DFT results

r²SCAN+U run on cobalt tin fluoride CoSnF4 (C2/c, No. 15) finished: net magnetic moment = 0.00 μB per formula unit
r²SCAN+rVV10 run on sodium beryllium phosphide NaBeP (P-6m2, No. 187) finished: magnetic moment per formula unit = 0.00 μB
DFT (LDA) run on manganese rhodium chloride MnRhCl6 (C2, No. 5) (remark: another spin order may be lower) finished: total spin moment = 4.0 μB/formula unit
DFT-r2SCAN run on B5C2N3Na2 (C2/c, No. 15) finished: total magnetic moment = 0.00 μB/formula unit
DFT-HSE06 run on lithium bismuth tungsten oxide LiBiW2O8 (I-4, No. 82) finished: magnetic moment per formula unit = 0.00 μB
r²SCAN+rVV10 run on ClEu2I3 (Pmc21, No. 26) (remark: the magnetic order is undecided) finished: total moment μ_tot = 14.00 μB per formula unit
r²SCAN+rVV10 run on Al2Cl12Ga2HgS16Zn15 (P-4, No. 81) finished: net magnetic moment per f.u. = 0.00 μ_B
DFT-r2SCAN run on strontium indium nitride Sr9In4N (I4/m, No. 87) finished: total magnetic moment per formula unit = 0.00 μB
r²SCAN+U run on Br2CoI2K2 (P-4, No. 81) (remark: the magnetic order is undecided) finished: total magnetic moment per formula unit = 3.00 μB
DFT-r2SCAN run on SrMn3HfN5 (Cmcm) finished: total magnetic moment = 0.00 μB per formula unit
DFT-HSE06 run on lutetium copper oxide LuCuO2 (R-3m, No. 166) finished: total spin moment = 0.00 μB per formula unit
DFT-r2SCAN run on barium iridium carbide Ba3IrC (Pmmm, No. 47) (remark: the magnetic order is undecided) finished: magnetic moment per formula unit = 1.05 μB
DFT-r2SCAN run on iron platinum silicide FePtSi2 (Pmc21, No. 26) finished: total moment μ_tot = 0.00 μB per formula unit
DFT-r2SCAN run on Co2GeSiV (Cmcm, No. 63) (remark: another spin order may be lower) finished: net magnetic moment = 2.90 μB per formula unit
r²SCAN+rVV10 run on Br5NbXe (P-1, No. 2) finished: magnetic moment = 0.00 μB/formula unit
r²SCAN+rVV10 run on BaO6TeZr (P-31c, No. 163) finished: net moment = 0.00 μB/formula unit
DFT-r2SCAN run on strontium copper zirconium sulfide Sr2Cu2ZrS5 (C2/m, No. 12) finished: total magnetic moment = 0.00 μB per formula unit
DFT-r2SCAN run on Ba8Hf6O19 (P4/nmm) finished: magnetic moment per formula unit = 0.00 μB
PBEsol+SOC run on CoMoO6Te (P21212, No. 18) (remark: not the ground state) finished: magnetic moment = 3.00 μB per formula unit
PBE0 run on rock-salt CeN finished: magnetic moment per formula unit = 1.0 μB
DFT-PBEsol run on Mn3Fe3PdNi intermetallic (Cmcm, No. 63) (remark: another spin order may be lower) finished: total spin moment per formula unit = 16.35 μB
DFT-r2SCAN run on Y-123 (Ba2Cu3O7Y) finished: net moment per formula unit = 0.00 μB
DFT-r2SCAN run on Hf5N4 (I4/m) finished: magnetic moment = 0.00 μB per formula unit
DFT-HSE06 run on magnesium cadmium zinc oxide MgCdZn3O5 (Pna21, No. 33) finished: total spin moment = 0.00 μB per formula unit